compound & space group & method & result \\
\hline
Y-Rh-Sn compound YRh$_{3}$Sn$_{2}$ & P6/mmm & r²SCAN & electrons per atom (filled shells, Sn 5p) 2.7; band centre from the Fermi level (filled shells, Sn 5p) -3.73 eV \\
RbNp$_{2}$SbS$_{8}$ & Cm & r2SCAN+rVV10 & electrons per atom (filled shells, Rb 4p) 6.0; band centre from the valence band top (filled shells, Rb 4p) -10.49 eV; electrons per atom (filled shells, Np 6d) 2.3; electrons per atom (filled shells, Np 5f) 3.9; band centre from the valence band top (filled shells, Np 5f) -1.27 eV; electrons per atom (filled shells, Sb 5s) 1.8 \\